Computed values

| formula | space group | method | volume of the conventional unit cell (6 atoms) [Å³] | volume per atom [Å³] |
|---|---|---|---|---|
| Mg3STe2 | P-3m1 | r²SCAN | 139.8 | 23.29 |